Simulation summary

We ran r2SCAN meta-GGA on the interchange of one Mg atom and one Sc atom in Sc4MgGa5 (space group P4/mmm, tetragonal) (charge: 0) and found that its formation energy of a pair of neighbouring anti-site defects is -0.74 eV.